{"formula": "antiperovskite Mn3IrN", "sg": "Pm-3m, no. 221", "xc": "r²SCAN", "net magnetic moment [μB/formula unit]": 0.00}
{"formula": "NaLiTiSe3", "sg": "Cm, no. 8", "xc": "r²SCAN", "net magnetic moment [μB/formula unit]": 0.00}
{"formula": "UFeAl", "sg": "P-62m, no. 189", "xc": "r²SCAN", "remark": "doubtful", "net magnetic moment [μB/formula unit]": 0.64}
{"formula": "Ca(HSO4)2", "sg": "P-1, no. 2", "xc": "r²SCAN+rVV10", "net magnetic moment [μB/formula unit]": 0.00}
{"formula": "Ca3AsH3", "sg": "Pm-3m, no. 221", "xc": "r²SCAN", "net magnetic moment [μB/formula unit]": 0.00}
{"formula": "Nb4Mn4Ru4Al3Ga", "sg": "P-43m, no. 215", "xc": "GGA-PBEsol", "remark": "another spin order may be lower", "net magnetic moment [μB/formula unit]": 3.64}
{"formula": "CsYSe2", "sg": "R-3m, no. 166", "xc": "r²SCAN+rVV10", "net magnetic moment [μB/formula unit]": 0.00}
{"formula": "chalcopyrite CuBSe2", "sg": "I-42d, no. 122", "xc": "HSEsol", "net magnetic moment [μB/formula unit]": 0.00}
{"formula": "La2CuFeO6", "sg": "Fm-3m, no. 225", "xc": "r²SCAN+U", "net magnetic moment [μB/formula unit]": 3.0}
{"formula": "alpha-Li3BN2", "xc": "r²SCAN+rVV10", "net magnetic moment [μB/formula unit]": 0.00}
{"formula": "Li7Hf14N18", "sg": "P-3", "xc": "r²SCAN", "net magnetic moment [μB/formula unit]": 0.00}
{"formula": "BeThF6", "sg": "Fm-3m, no. 225", "xc": "r²SCAN", "net magnetic moment [μB/formula unit]": 0.00}
{"formula": "InGa3N4", "sg": "Cm, no. 8", "xc": "HSE", "net magnetic moment [μB/formula unit]": 0.00}
{"formula": "CoGa2Al", "sg": "Cmmm, no. 65", "xc": "r²SCAN", "net magnetic moment [μB/formula unit]": 0.00}
{"formula": "CsScNpS5", "sg": "Cmcm", "xc": "r²SCAN+rVV10", "net magnetic moment [μB/formula unit]": 3.00}
{"formula": "CsLuO2", "sg": "P6_3/mmc, no. 194", "xc": "r²SCAN+rVV10", "net magnetic moment [μB/formula unit]": 0.00}